sillenite-type Bi₁₂SiO₂₀ was studied in DFT (r2SCAN), where its electron density-of-states effective mass equals 2.4 m0, its effective density of states in the conduction band at 300 K equals 9.1e+19 cm^-3, its energy difference between the first and second conduction bands equals 0.00 eV, its mh equals 3.8 m0, its mh* (DOS) equals 5.7 m0 and its effective density of states in the valence band at 300 K equals 3.4e+20 cm^-3.
Within DFT (r2SCAN), OsGaSr₂O₆ [Fm3̄m, no. 225] is found to have an electron density-of-states effective mass of 2.5 m0, an effective density of states in the conduction band at 300 K of 1e+20 cm^-3, a spacing of the two lowest conduction bands in the spin channel of the CBM of 0.42 eV, a mh of 1.6 m0, a mh* (DOS) of 2.9 m0 and an effective density of states in the valence band at 300 K of 1.2e+20 cm^-3.
Na3Zn2RuO6 [C2/m] was studied in DFT (r2SCAN), where its electron density-of-states effective mass equals 9.4 m0, its effective density of states in the conduction band at 300 K equals 7.2e+20 cm^-3, its spacing of the two lowest conduction bands in the spin channel of the CBM equals 0.13 eV, its mh equals 3.6 m0, its mh* (DOS) equals 8.1 m0 and its effective density of states in the valence band at 300 K equals 5.7e+20 cm^-3.
Within DFT (r2SCAN), SrGeP₂ [I4̄2d, no. 122] is found to have an electron density-of-states effective mass of 1.0 m0, an effective density of states in the conduction band at 300 K of 2.7e+19 cm^-3, an energy difference between the first and second conduction bands of 0.47 eV, a mh of 0.39 m0, a mh* (DOS) of 0.42 m0 and an effective density of states in the valence band at 300 K of 6.7e+18 cm^-3.